{"formula": "InTi₄MgC₂", "sg": "P-6m2", "xc": "r2SCAN meta-GGA", "ε2^inter(0.5 eV)": 34, "ε2^inter(0.75 eV)": 35, "ε2^inter(1 eV)": 27, "ε2^inter(1.25 eV)": 23, "ε2^inter(1.5 eV)": 16, "ε2^inter(2 eV)": 17}
{"formula": "InSb3", "sg": "Cmcm", "xc": "r2SCAN+rVV10", "ε2^inter(3 eV)": 13, "ε2^inter(5 eV)": 4.5}
{"formula": "Zn₃KCs₄F₁₂", "sg": "Im-3m", "xc": "r2SCAN meta-GGA", "ε2^inter(0.5 eV)": 1.0, "ε2^inter(0.75 eV)": 0.29, "ε2^inter(1 eV)": 0.48, "ε2^inter(1.25 eV)": 0.23, "ε2^inter(1.5 eV)": 0.07, "ε2^inter(2 eV)": 0.25}
{"formula": "ZnMgBa₂", "sg": "P4/mmm", "xc": "r2SCAN meta-GGA", "ε2^inter(0.5 eV)": 35, "ε2^inter(0.75 eV)": 32, "ε2^inter(1 eV)": 24, "ε2^inter(1.25 eV)": 12, "ε2^inter(1.5 eV)": 9.5, "ε2^inter(2 eV)": 15}